Calculated properties

Formula; Space group; Theory; Unit-cell volume [Å³]; Number of formula units Z
BiZn3I3; Pm; PET-OMat-S (machine-learned potential); 263.5; 1